Within r2SCAN, La₈Al (I4/mmm, No. 139) is found to have a unit-cell volume (18 atoms) of 613.8 Å³ and a volume per atom of 34.10 Å³. Within r²SCAN+rVV10, BaTl8 (I4/mmm) is found to have a unit cell volume (18 atoms) of 539.5 Å³ and a volume per atom of 29.97 Å³. Within SevenNet-0 (machine-learned potential), Hf₂RuGe₂ (P4/mbm, No. 127) is found to have a cell volume V of 173.4 Å³ and a number of atoms in the cell of 10. Within AM05, skutterudite IrAs₃ is found to have a unit cell volume of 608.0 Å³ and a number of formula units Z of 8. Cs₄CdHgBr₂ (Amm2, No. 38) was studied in PET-MAD-S 1.6 (machine-learned potential), where its conventional cell volume equals 816.1 Å³ and its number of formula units Z equals 2. Within r2SCAN, K (P6₃/mmc, No. 194) is found to have a unit cell volume of 307.1 Å³, a number of atoms in the cell of 4 and a volume per atom of 76.78 Å³. fluorite-type CoSi2 (Fm-3m) was studied in optB88-vdW, where its unit cell volume equals 154.9 Å³ and its number of atoms in the cell equals 12. C₅H₄N₂Se₂ (P2₁/m, No. 11) was studied in HSE06+D3(BJ), where its unit cell volume equals 303.2 Å³ and its number of formula units Z equals 2. ZrNBr (Pmmn) was studied in PBE+D3(BJ), where its cell volume V (Z = 2) equals 128.3 Å³. LaTaF₈ (P422, No. 89) was studied in r2SCAN, where its cell volume equals 125.0 Å³ and its number of formula units Z equals 1. Ba₂PbCeO₆ (P2₁/c, No. 14) was studied in r2SCAN, where its volume of the unit cell (Z = 2) equals 329.0 Å³. Within MACE-MPA-0 (machine-learned potential), Pt₄Pd₆LiAg (I4/mmm, No. 139) is found to have a conventional cell volume (Z = 2) of 372.1 Å³. MgPd₂Cu (Fm-3m, No. 225) was studied in EAM (force field), where its volume of the conventional unit cell equals 253.9 Å³ and its number of atoms in the cell equals 16. NbIn (Pm-3m, No. 221) was studied in PET-OMAD-S (machine-learned potential), where its conventional cell volume (Z = 1) equals 38.28 Å³. Al2SeS (P63mc) was studied in LDA, where its unit cell volume equals 179.2 Å³ and its number of formula units Z equals 2. Within r2SCAN, Sc₄Mg₃Zn (P4/mmm, No. 123) is found to have a cell volume (8 atoms) of 176.2 Å³. YIrSn (Pnma, No. 62) was studied in SevenNet-l3i5 (machine-learned potential), where its volume of the conventional unit cell equals 259.4 Å³, its number of formula units Z equals 4 and its volume per atom equals 21.62 Å³. NiCoAl4 (P3m1) was studied in PET-OMat-S (machine-learned potential), where its conventional cell volume (6 atoms) equals 82.46 Å³. Within BEEF-vdW, La4Ga2Al (R-3m) is found to have a conventional cell volume (hexagonal axes, 21 atoms) of 626.4 Å³. GaB₂N₂P (P3m1, No. 156) was studied in BEEF-vdW, where its conventional cell volume equals 119.5 Å³ and its number of atoms in the cell equals 12. Within r2SCAN, La4PdSi3 (Pmm2) is found to have a unit-cell volume of 209.2 Å³, a number of atoms in the cell of 8 and a volume per atom of 26.15 Å³. Within PBEsol, La₃YAl₂O₉ (P3m1, No. 156) is found to have a unit cell volume (Z = 1) of 199.5 Å³. Within EAM (force field), Pd₂Pt₃ (I4/mmm, No. 139) is found to have a cell volume (10 atoms) of 148.4 Å³. Within rSCAN, KRbLi₂I₄ (Amm2, No. 38) is found to have a cell volume V of 626.1 Å³ and a number of atoms in the cell of 16.